Calculated properties

tetragonal Cs2MgCl4 [I4/mmm] | GGA-PBEsol | unit cell volume: 426.3 Å³ | number of atoms in the cell: 14
monoclinic Li2MnCrO4 [C2/c] | r2SCAN+U | unit cell volume (Z = 4): 286.4 Å³
tetragonal Hf2CN [I41/amd] | r²SCAN | unit cell volume (Z = 4): 192.8 Å³
orthorhombic Zr3Sc3Rh4In6 [Amm2] | PET-OMat-S (machine-learned potential) | unit cell volume: 647.4 Å³ | number of atoms in the cell: 32 | volume per atom: 20.23 Å³